DFT results

| formula | symmetry | theory | result |
|---|---|---|---|
| LiAlS2 | Pna21 | PBE | unit-cell volume 323.5 Å³; number of formula units Z 4; volume per atom 20.22 Å³ |
| vacancy-ordered double perovskite SnRb<sub>2</sub>Cl<sub>6</sub> | Fm-3m | PBE | volume of the conventional unit cell 1140 Å³; number of atoms in the cell 36; volume per atom 31.67 Å³ |
| VNpCaO<sub>6</sub> | C2/c | r2SCAN | volume of the conventional unit cell 532.1 Å³; number of formula units Z 4 |
| Ag<sub>3</sub>SrAs<sub>2</sub> | C2/m | r2SCAN | cell volume V 516.2 Å³; number of formula units Z 4 |
| Ni<sub>4</sub>ZrTi<sub>2</sub>Si<sub>4</sub> | Immm | r²SCAN+rVV10 | unit cell volume 288.0 Å³; number of atoms in the cell 22 |
| GeO | Fm-3m | vdW-DF-cx | cell volume V (8 atoms) 104.6 Å³ |
| Yb2InGe2 | P4/mbm | r2SCAN | conventional cell volume 226.3 Å³; number of atoms in the cell 10 |
| LiNaTe | P4/nmm | LDA | unit cell volume (6 atoms) 139.8 Å³ |
| RuLaGe | P4/nmm | r2SCAN | unit cell volume 133.2 Å³; number of atoms in the cell 6 |
| SrGa2O4 | P21/c | r2SCAN | cell volume V 803.6 Å³; number of formula units Z 8; volume per atom 14.35 Å³ |
| C5H11CoNO7S | #4 | r²SCAN+rVV10 | unit cell volume (Z = 2) 463.8 Å³ |
| TiH<sub>2</sub>P<sub>2</sub>O<sub>6</sub> | P-3 | r²SCAN+rVV10 | unit cell volume (Z = 1) 125.0 Å³; volume per atom 11.36 Å³ |
| SnCdF<sub>6</sub> | R-3 | r²SCAN+rVV10 | unit cell volume (hexagonal axes) 340.3 Å³; number of atoms in the cell 24 |
| ZnRh<sub>2</sub>Nb | I4/mmm | SCAN+rVV10 | cell volume (8 atoms) 114.6 Å³; volume per atom 14.32 Å³ |
| MoPt5Cu4 | P4/mmm | PET-OMat-S (machine-learned potential) | unit-cell volume 141.1 Å³; number of atoms in the cell 10 |
| HgMg<sub>5</sub>S<sub>3</sub>Te<sub>3</sub> | P3m1 | PET-MAD-S 1.6 (machine-learned potential) | unit cell volume (12 atoms) 341.2 Å³ |